First-principles data

| Crystal | Symmetry | Theory | Result |
|---|---|---|---|
| C14H18Ag2I4N2 | P-1 | r2SCAN+rVV10 | mean Ag Bader volume 23.4 Å^3; mean C Bader volume 10.1 Å^3; mean N Bader volume 11.3 Å^3; mean H Bader volume 6.1 Å^3; mean I Bader volume 49.1 Å^3 |
| Mg4In | I4/m | r²SCAN | mean Mg Bader volume 14.4 Å^3; mean In Bader volume 54.6 Å^3 |
| Pb4Zn2Si3O15S | P21 | r²SCAN | mean Pb Bader volume 22.6 Å^3; mean Zn Bader volume 11.0 Å^3; mean Si Bader volume 2.8 Å^3; mean S Bader volume 3.5 Å^3; mean O Bader volume 15.6 Å^3 |
| MnRuP | Amm2 | r²SCAN | mean Mn Bader volume 9.5 Å^3; mean Ru Bader volume 14.9 Å^3; mean P Bader volume 13.8 Å^3 |
| La3CS2 | C2/c | r²SCAN | mean La Bader volume 22.3 Å^3; mean C Bader volume 22.9 Å^3; mean S Bader volume 28.3 Å^3 |
| Ga8Rh3Sr3 | Immm | r²SCAN | mean Sr Bader volume 18.2 Å^3; mean Rh Bader volume 21.3 Å^3; mean Ga Bader volume 20.0 Å^3 |
| Sc3PdLi3O8 | R-3m | r²SCAN | mean Li Bader volume 3.2 Å^3; mean Pd Bader volume 10.9 Å^3; mean Sc Bader volume 8.3 Å^3; mean O Bader volume 14.3 Å^3 |
| Pd7Y3Ge2 | I4/mmm | r²SCAN | mean Y Bader volume 14.6 Å^3; mean Pd Bader volume 20.4 Å^3; mean Ge Bader volume 17.0 Å^3 |